DFT results

At the r2SCAN0 level, forsterite (dimagnesium silicate) shows a cell volume V (Z = 4) of 283.9 Å³.
At the SevenNet-l3i5 (machine-learned potential) level, PdAu2Al4 in R-3m, rhombohedral shows a cell volume V (hexagonal axes) of 382.2 Å³ and a number of atoms in the cell of 21.
At the EAM (force field) level, Fe3W in Pm-3m, cubic shows a cell volume V of 48.77 Å³ and a number of atoms in the cell of 4.
At the GGA-PBE level, Ta2Co3Ag in R-3m shows a cell volume V (hexagonal axes) of 250.1 Å³ and a number of formula units Z of 3.
According to r²SCAN, Rb2ScOF3 in Immm, orthorhombic has a cell volume V (14 atoms) of 241.4 Å³ and a volume per atom of 17.24 Å³.
At the r2SCAN+rVV10 level, Y6Co2In in Immm, orthorhombic shows a cell volume V (Z = 4) of 916.9 Å³ and a volume per atom of 25.47 Å³.
According to r²SCAN, Sc2TiPd5 in Pbam, orthorhombic has a cell volume V of 259.7 Å³ and a number of atoms in the cell of 16.
According to GGA-PBEsol, InGaPoSe2 in Cc, monoclinic has a cell volume V of 624.9 Å³ and a number of formula units Z of 4.
At the revTPSS level, Rb2SnCl4I2 in I4/mmm, tetragonal shows a cell volume V of 650.3 Å³ and a number of atoms in the cell of 18.
According to r2SCAN+rVV10, α-krypton(II) fluoride has a cell volume V (Z = 2) of 103.9 Å³ and a volume per atom of 17.32 Å³.
At the r2SCAN+SOC level, WZrTa2Ge2 in I4mm shows a cell volume V of 210.5 Å³ and a number of formula units Z of 2.
According to r²SCAN, NaIF in I4/mmm, tetragonal has a cell volume V of 287.5 Å³, a number of atoms in the cell of 12 and a volume per atom of 23.96 Å³.
At the PET-OMat-S (machine-learned potential) level, HfSiC2 in R3m, rhombohedral shows a cell volume V (hexagonal axes) of 160.3 Å³ and a number of formula units Z of 3.
According to MACE-MPA-0+D3(BJ) (machine-learned potential), Bi3SbSe2Te4 in Pm, monoclinic has a cell volume V (10 atoms) of 316.0 Å³.
At the HSE level, Cs3RbAu4O4 in Imm2, orthorhombic shows a cell volume V of 646.4 Å³ and a number of formula units Z of 2.
According to TPSS, elemental antimony in Cmmm, orthorhombic has a cell volume V (2 atoms) of 59.25 Å³.